At the G0W0 from r²SCAN level, defect chalcopyrite ZnGa2Se4 shows a computed G₀W₀ gap of 2.95 eV. In the lab, it shows a band gap of 2.2 eV (defect chalcopyrite, 298 K, approximate).